Computed values

| formula | symmetry | case | method | remark | result |
|---|---|---|---|---|---|
| Sn<sub>3</sub>S<sub>5</sub>Te | P31m | - | r²SCAN+rVV10 | - | lowest optical phonon at the zone centre (negative if imaginary) 66.61 cm⁻¹ |
| LaScNi<sub>2</sub>Sn<sub>2</sub> | P-3m1 | at a pressure of 3 GPa | PBEsol | - | lowest optical phonon at the zone centre (negative if imaginary) 94.97 cm⁻¹ |
| MgIn<sub>2</sub>Te<sub>4</sub> | P-42m | - | PET-OMat-S (machine-learned potential) | - | lowest optical phonon at the zone centre (negative if imaginary) 41.50 cm⁻¹; mean lattice thermal conductivity at 300 K 2.979 W/(m K); lattice thermal conductivity across the c axis at 300 K 3.351 W/(m K); lattice thermal conductivity along the c axis at 300 K 2.237 W/(m K); mean lattice thermal conductivity at 300 K with a single isotope of each element 3.020 W/(m K) |
| Ca<sub>4</sub>PbTeSe<sub>4</sub> | I4/m | - | PET-OMAD-S (machine-learned potential) | - | lowest optical phonon at the zone centre (negative if imaginary) 46.33 cm⁻¹ |
| Cu<sub>3</sub>Ag<sub>3</sub>Al<sub>2</sub> | P-62m | - | PET-OMAD-S (machine-learned potential) | - | lowest optical phonon at the zone centre (negative if imaginary) 49.00 cm⁻¹ |
| InGa<sub>3</sub>As<sub>3</sub>N | Pm | +1.2% axial strain in the [001] direction | PBEsol | - | lowest optical phonon at the zone centre (negative if imaginary) 50.17 cm⁻¹ |
| ordered Mg<sub>0.5</sub>Cd<sub>0.25</sub>Zn<sub>0.25</sub>O | P-42m | - | PBEsol | - | lowest optical phonon at the zone centre (negative if imaginary) 106.3 cm⁻¹; mean electronic relative permittivity 4.178; long-wavelength refractive index (mean over directions) 2.044 |
| BaHfN2O8 | C2/m | - | PBEsol | - | lowest optical phonon at the zone centre (negative if imaginary) -77.12 cm⁻¹; mean electronic relative permittivity 3.468; long-wavelength refractive index (mean over directions) 1.862 |
| solid hydrogen peroxide (HO) | P4<sub>1</sub>2<sub>1</sub>2 | (110) plane strained biaxially by +1.6% | LDA | - | lowest optical phonon at the zone centre (negative if imaginary) 126.8 cm⁻¹ |
| TiRu<sub>2</sub>PtAl<sub>2</sub> | Cmmm | - | PET-OMat-S (machine-learned potential) | - | lowest optical phonon at the zone centre (negative if imaginary) 113.9 cm⁻¹ |
| Fe<sub>2</sub>Pt<sub>3</sub> | I4/mmm | fixed Fe<sub>2</sub>Ni<sub>3</sub> cell | MACE-MPA-0 (machine-learned potential) | - | lowest optical phonon at the zone centre (negative if imaginary) 112.0 cm⁻¹ |
| CoRu<sub>7</sub> | Fm-3m | - | PET-OMat-S (machine-learned potential) | - | lowest optical phonon at the zone centre (negative if imaginary) 95.27 cm⁻¹ |
| InSb | Cmcm | (010) plane strained biaxially by +1.2% | PBEsol | doubtful: it relaxed to a cell whose proportions differ from the given one's by over 8% | lowest optical phonon at the zone centre (negative if imaginary) 16.68 cm⁻¹ |
| ordered Mg<sub>0.5</sub>Cd<sub>0.5</sub>SnO<sub>3</sub> | R3 | - | PBEsol | - | lowest optical phonon at the zone centre (negative if imaginary) 106.2 cm⁻¹; mean electronic relative permittivity 4.693; long-wavelength refractive index (mean over directions) 2.166; birefringence (extraordinary less ordinary index) -0.025 |
| SrMgAg2In2 | P-3m1 | - | PBEsol | - | lowest optical phonon at the zone centre (negative if imaginary) 51.83 cm⁻¹ |
| NbMnFeSn | F-43m | - | HSE06 | - | lowest optical phonon at the zone centre (negative if imaginary) 188.8 cm⁻¹ |